Ca2ZnIn (P4/mmm) by DFT-r2SCAN -> ΔE_hull 33 meV atom⁻¹, crystal binding energy relative to isolated atoms 2.42 eV atom⁻¹, total DOS at the Fermi energy 0.40 per eV per atom, unenhanced Sommerfeld coefficient γ 3.80 mJ/(mol K²), mass per unit volume 4.07 g cm⁻³